DFT results

high-temperature clinoenstatite (MgSiO3), Li(Mg), Wyckoff position 4e (0, 0.74, 0.25), at the chemical potential limit most favorable to the defect
functional: r2SCAN with HSE06 band edges
remark: further charges may be stable
defect formation enthalpy with the Fermi energy at midgap: -0.11 eV

triclinic Y2Cr3O12 (space group P-1)
functional: r2SCAN+SOC
VB spin splitting: 0.00 meV
spin-splitting parameter α of the valence band: 0.00 eV Å
conduction band spin-splitting energy: 0.00 meV
spin-splitting parameter α of the conduction band: 0.00 eV Å

rhombohedral Ta2CrMn3 (space group R-3m), ferromagnetic alignment
functional: r2SCAN+SOC
average DOS within approximately ±0.2 eV of the Fermi level: 0.788 states/eV per atom
max. atomic spin moment m_s: 1.943 μB
maximum absolute local orbital moment: 0.023 μB

monoclinic MoW6 (space group C2/m), at a pressure of 6 GPa
functional: DFT (PBEsol)
average DOS within approximately ±0.2 eV of the Fermi level: 0.485 states/eV per atom

MgCoGe2O6 (space group P-1)
functional: r2SCAN+U and HSE06
electronic contribution to the dielectric constant: 3.38
phonon contribution to the static permittivity: 4.95
refractive index: 1.84
double refraction: 0.040
sub-bandgap reflectance: 0.087
electronic polarisability: 11.6 Å³ per formula unit

tetragonal WOF4(310) surface (space group I4)
functional: r2SCAN+rVV10
E_surf: 0.17 J/m2

tetragonal La2ScPd3Al4 (space group P-4m2)
functional: r2SCAN meta-GGA
average Bader volume of La: 22.9 Å^3
average Bader volume of Sc: 13.3 Å^3
average Bader volume of Pd: 30.5 Å^3
average Bader volume of Al: 14.8 Å^3

β-Al1.25In0.25Ga0.5O3–β-(Al0.25Ga0.75)2O3 heterointerface on β-(Al0.25Ga0.75)2O3(010)
functional: a dielectric-dependent hybrid+SOC
remark: this method failed a lab check: barrier for holes
valence band offset of β-Al1.25In0.25Ga0.5O3 with respect to β-(Al0.25Ga0.75)2O3: -0.186 eV

wurtzite AlSb (space group P63mc), Al on Sb's site
functional: r2SCAN+rVV10 with HSE06 band edges
remark: further charges may be stable
E(2−/−) - E_VBM: 0.84 eV
E_CBM - E(2−/−): 0.79 eV

monoclinic Ba2SrB2S6 (space group C2/m)
functional: r2SCAN+rVV10
average net Bader charge per Ba atom: 1.54 e
average net Bader charge per Sr atom: 1.53 e
average net Bader charge per B atom: 1.79 e
average net Bader charge per S atom: -1.36 e

cubic V7CrFe8Sb8 (space group F-43m)
functional: r2SCAN meta-GGA
modulus of rigidity (G): 42 GPa
tensile modulus: 106 GPa

tetragonal Ti5Zn4Ga (space group P4/mmm)
functional: r2SCAN meta-GGA
bulk elastic modulus: 117 GPa